DFT results

* MgY2Cu (P4mm): AM05 cell volume 94.08 Å³, number of atoms in the cell 4
* CuAl (No. 166): N12 cell volume V (hexagonal axes) 80.62 Å³, number of atoms in the cell 6
* Li2HfMoO4 (No. 119): r2SCAN meta-GGA unit cell volume (16 atoms) 154.1 Å³, volume per atom 9.630 Å³
* Sc2Mn2N3Cl3 (No. 187): PET-OMat-S (machine-learned potential) unit-cell volume 162.8 Å³, number of formula units Z 1
* Ga2S2Te (I41md): MS1 cell volume (20 atoms) 533.3 Å³
* CaAlCrO4 (No. 11): r2SCAN meta-GGA cell volume V 151.6 Å³, number of atoms in the cell 14, volume per atom 10.83 Å³
* KAgHgSe2 (No. 12): r2SCAN+rVV10 unit-cell volume (Z = 4) 552.6 Å³, volume per atom 27.63 Å³
* CsPd2O3 (No. 166): r2SCAN meta-GGA cell volume (hexagonal axes) 675.4 Å³, number of atoms in the cell 36
* IrP2O5 (No. 1): r2SCAN+rVV10 cell volume (80 atoms) 1018 Å³
* Cs2PbZnBr6 (No. 25): PET-OMat-S (machine-learned potential) unit cell volume (Z = 1) 390.0 Å³
* Cd4Se3Te (No. 25): DFT-LDA volume of the conventional unit cell 231.6 Å³, number of formula units Z 1
* CuIn2 (Fm-3m): r2SCAN meta-GGA cell volume V 249.5 Å³, number of formula units Z 4